Simulation summary

[r2SCAN shifted to the HSE06 gap] Zr2ON2 in I4/mmm, #139: direct absorption onset at α = 1 μm⁻¹ = 3.05 eV, calculated excess of the optical onset over the energy gap = 0.36 eV, direct absorption onset at α = 10 μm⁻¹ = 3.39 eV, direct-transition absorption coefficient α(589 nm) = 0.00 per μm, theoretical maximum power conversion efficiency of a 0.5 μm thick solar cell from direct absorption = 3.4 %
[r2SCAN+rVV10 shifted to the HSE06 gap] CsGdZnTeSe2 in Cmcm, #63: direct absorption onset at α = 1 μm⁻¹ = 3.04 eV, calculated excess of the optical onset over the energy gap = 0.30 eV, direct absorption onset at α = 10 μm⁻¹ = 3.46 eV, direct-transition absorption coefficient α(589 nm) = 0.00 per μm, theoretical maximum power conversion efficiency of a 0.5 μm thick solar cell from direct absorption = 4.0 %
[r2SCAN shifted to the HSE06 gap] Na2S5 in Pnma: direct absorption onset at α = 1 μm⁻¹ = 2.91 eV, calculated excess of the optical onset over the energy gap = 0.11 eV, direct absorption onset at α = 10 μm⁻¹ = 3.38 eV, direct-transition absorption coefficient α(589 nm) = 0.00 per μm, theoretical maximum power conversion efficiency of a 0.5 μm thick solar cell from direct absorption = 5.8 %
[r2SCAN+rVV10 shifted to the HSE06 gap] C10H13CuN3O7 in P-1: direct absorption onset at α = 1 μm⁻¹ = 4.29 eV, calculated excess of the optical onset over the energy gap = 0.64 eV, direct absorption onset at α = 10 μm⁻¹ = 4.61 eV, direct-transition absorption coefficient α(589 nm) = 0.00 per μm, theoretical maximum power conversion efficiency of a 0.5 μm thick solar cell from direct absorption = 0.1 %
[r2SCAN+rVV10 shifted to the HSE06 gap] C20H32O6 in C2, #5: direct absorption onset at α = 1 μm⁻¹ = 5.59 eV, calculated excess of the optical onset over the energy gap = 0.08 eV, direct absorption onset at α = 10 μm⁻¹ = 5.61 eV, direct-transition absorption coefficient α(589 nm) = 0.00 per μm, theoretical maximum power conversion efficiency of a 0.5 μm thick solar cell from direct absorption = 0.0 %
[r2SCAN shifted to the HSE06 gap] Tm2MoO6 in C2/c, #15 (remark: 4f levels left out): direct absorption onset at α = 1 μm⁻¹ = 3.91 eV, calculated excess of the optical onset over the energy gap = 0.64 eV, direct absorption onset at α = 10 μm⁻¹ = 4.32 eV, direct-transition absorption coefficient α(589 nm) = 0.00 per μm, theoretical maximum power conversion efficiency of a 0.5 μm thick solar cell from direct absorption = 0.4 %
[r2SCAN shifted to the HSE06 gap] La2SnO2S3 in Pnma, #62: direct absorption onset at α = 1 μm⁻¹ = 2.91 eV, calculated excess of the optical onset over the energy gap = 0.07 eV, direct absorption onset at α = 10 μm⁻¹ = 3.77 eV, direct-transition absorption coefficient α(589 nm) = 0.00 per μm, theoretical maximum power conversion efficiency of a 0.5 μm thick solar cell from direct absorption = 5.5 %
[r2SCAN shifted to the HSE06 gap] Y3O2(SeO3)2Cl in Pnma, #62: direct absorption onset at α = 1 μm⁻¹ = 5.92 eV, calculated excess of the optical onset over the energy gap = 0.06 eV, direct absorption onset at α = 10 μm⁻¹ = 6.12 eV, direct-transition absorption coefficient α(589 nm) = 0.00 per μm, theoretical maximum power conversion efficiency of a 0.5 μm thick solar cell from direct absorption = 0.0 %
[r2SCAN shifted to the HSE06 gap] KBiCu2F8 in I422, #97: direct absorption onset at α = 1 μm⁻¹ = 4.99 eV, calculated excess of the optical onset over the energy gap = 0.19 eV, direct absorption onset at α = 10 μm⁻¹ = 5.02 eV, direct-transition absorption coefficient α(589 nm) = 0.00 per μm, theoretical maximum power conversion efficiency of a 0.5 μm thick solar cell from direct absorption = 0.0 %
[r2SCAN shifted to the HSE06 gap] Na2In2B2P4O16(OH)2 in P21/c, #14: direct absorption onset at α = 1 μm⁻¹ = 6.87 eV, calculated excess of the optical onset over the energy gap = 0.57 eV, direct absorption onset at α = 10 μm⁻¹ = 7.58 eV, direct-transition absorption coefficient α(589 nm) = 0.00 per μm, theoretical maximum power conversion efficiency of a 0.5 μm thick solar cell from direct absorption = 0.0 %
[r2SCAN shifted to the HSE06 gap] LiAc(SO4)2 in P-3m1: direct absorption onset at α = 1 μm⁻¹ = 8.10 eV, calculated excess of the optical onset over the energy gap = 0.75 eV, direct absorption onset at α = 10 μm⁻¹ = 8.52 eV, direct-transition absorption coefficient α(589 nm) = 0.00 per μm, theoretical maximum power conversion efficiency of a 0.5 μm thick solar cell from direct absorption = 0.0 %
[r2SCAN shifted to the HSE06 gap] tungstic oxide (WO3) in Cmcm, #63: direct absorption onset at α = 1 μm⁻¹ = 3.85 eV, calculated excess of the optical onset over the energy gap = 1.06 eV, direct absorption onset at α = 10 μm⁻¹ = 3.95 eV, direct-transition absorption coefficient α(589 nm) = 0.00 per μm, theoretical maximum power conversion efficiency of a 0.5 μm thick solar cell from direct absorption = 0.7 %